* Ca$_{2}$NiRhSb$_{2}$ (Ibam): r²SCAN E above hull 75 meV per atom, atomisation energy per atom 4.00 eV/atom, Fermi-level density of states 0.56 per eV per atom, unrenormalized Sommerfeld coefficient γ$_{0}$ 7.98 mJ/(mol K²), D$_{calc}$ 5.98 g/cm^3, formation enthalpy with spin-orbit coupling -0.768 eV/atom